Crystal	Symmetry	System	Theory	Remark	Electron band mass [mₑ]	expt.
Na2UW2O10	P-1	-	r2SCAN	-	19.00	-
CO2	P42/mnm	-	rev-vdW-DF2	-	0.75	-
RbTl2TaCl8	P2/m	-	r²SCAN+rVV10	-	2.30	-
AgNbMoO6	P-31c	-	r2SCAN	-	1.80	-
Cs4Rb3AgCl8	C2/m	-	r²SCAN+rVV10	-	0.47	-
CuMnAu2O6	C2/c	-	r²SCAN+U	-	1.70	-
La2GeO4(CO3)	P-1	-	r2SCAN	-	12.00	-
NaCaAsO4	Pnma	-	r2SCAN	-	0.50	-
KAgZnSeS	P-1	-	r2SCAN	-	0.32	-
CuVP2S6	P1	-	r²SCAN+rVV10	-	8.60	-
TlBa2SbO6	Fm-3m	-	r2SCAN	-	0.12	-
copper(I) orthovanadate	I-42m	-	r2SCAN	-	0.61	-
C2H6N2S	P-1	-	r²SCAN+rVV10	-	3.10	-
Pb2Zn2SSe3	P3m1	-	mTASK	-	0.53	-
palladium difluoride	P21/c	-	r²SCAN+rVV10	-	2.40	-
KSiO2H	Cmcm	-	mBJ	-	1.46	-
N-Nb2O5	C2/m	-1.2% biaxial strain in the (001) plane	PBEsol	-	0.66	Nb2O5 (α): electron mass = 4 m_e (oxygen-deficient, n-type, Seebeck effect)
Rb2CaCrCl6	I4/mmm	-	r²SCAN+U+rVV10	-	2.20	-
C16H13NO	P-1	-	r²SCAN+rVV10	-	2.70	-
K2LiInP2	Ibam	-	r²SCAN+rVV10	-	0.47	-
RbAu2PSe4	I222	+2.25% biaxial strain parallel to (001), zero out-of-plane strain	PBEsol	-	0.83	-
Ag2HgSiSeTe3	Cm	-	SG4	doubtful: the gap is so narrow that the bands may be inverted	0.16	-
YLuH2O2S2	Pm	-	r2SCAN	-	1.33	-
BaLaAuTe3	Cmcm	-	PBEsol	-	0.52	-